## AcAgMgTe3 (space group P21/m)
r2SCAN+rVV10 results
4d orbital population per Ag atom (occupied states): 9.9
centre of gravity of the occupied Ag 4d states with respect to the top of the valence band: -4.38 eV
6d orbital population per Ac atom (occupied states): 2.0
5f orbital population per Ac atom (occupied states): 0.5
centre of gravity of the occupied Ac 5f states with respect to the top of the valence band: -3.05 eV
5s orbital population per Te atom (occupied states): 1.8

## Ta2Nb3In (space group P4/mmm)
DFT (r2SCAN) results
5d orbital population per Ta atom (occupied states): 4.0
Ta 5d-band center vs. E_F (occupied states): -1.68 eV
4d orbital population per Nb atom (occupied states): 4.3
Nb 4d-band center vs. E_F (occupied states): -1.81 eV
5s orbital population per In atom (occupied states): 1.0
In 5s-band center vs. E_F (occupied states): -6.34 eV